DFT results

With r²SCAN+rVV10, we obtain for IrSF (space group P3m1) an exfoliation energy of 26.2 meV Å⁻², an exfoliation energy of 85 meV/atom, a vacuum level shift ΔE_vac across the layer of 0.94 eV and an overall nucleus-to-nucleus thickness of the 2D sheet of 2.32 angstrom.
Calculations on Sn(SO₄)₂·2H₂O (space group P2₁/c, monoclinic) with r²SCAN+rVV10 yield an exfoliation energy of 23.0 meV Å⁻², an exfoliation energy of 36 meV/atom, an interlayer binding energy without relaxation of the isolated layer of 46.2 meV Å⁻² and a monolayer ionization energy of 8.79 eV.
With r²SCAN+rVV10, we obtain for rubidium lithium germanide (RbLiGe) (space group C2/m, monoclinic) an exfoliation energy of 18.0 meV Å⁻², an exfoliation energy of 54 meV/atom, a monolayer density of states at the Fermi level of 0.32 per eV per atom, a Φ_monolayer of 2.32 eV and an overall nucleus-to-nucleus thickness of the 2D sheet of 6.89 angstrom.
With r²SCAN+rVV10, we obtain for the Ca-Ni-Zn compound Ca₂NiZn (space group R3m, rhombohedral) an exfoliation energy of 50.5 meV Å⁻², an exfoliation energy of 184 meV/atom, a monolayer density of states at the Fermi level of 0.49 per eV per atom, a Φ_monolayer of 3.05 eV and an overall nucleus-to-nucleus thickness of the 2D sheet of 3.65 angstrom.
With r²SCAN+rVV10, we obtain for GdHBr₂ (space group P6₃/mmc, hexagonal) an exfoliation energy of 13.8 meV Å⁻², an exfoliation energy of 45 meV/atom, a monolayer ionization energy of 7.18 eV and an electron affinity of an isolated layer of 3.61 eV.
Calculations on Bi₃B₅O₁₂ (space group Pnma, orthorhombic) with r²SCAN+rVV10 yield an exfoliation energy of 70.13 meV Å⁻².
With r²SCAN+rVV10, we obtain for Mg(H₂PO₄)₂·2H₂O (space group P2₁/c, monoclinic) an exfoliation energy of 32.3 meV Å⁻², an exfoliation energy of 65 meV/atom, an interlayer binding energy without relaxation of the isolated layer of 63.6 meV Å⁻² and a monolayer ionization energy of 7.28 eV.
Calculations on radium aluminum bromide (RaAl₂Br₈) (space group P2/c, monoclinic) with r²SCAN+rVV10 yield an exfoliation energy of 8.5 meV Å⁻², an exfoliation energy of 37 meV/atom, a monolayer ionization energy of 7.61 eV and an electron affinity of an isolated layer of 2.48 eV.
With vdW-DF3-opt2, we obtain for Tb₂NCl₂ (space group P-3m1, trigonal) an exfoliation energy of 15.73 meV Å⁻².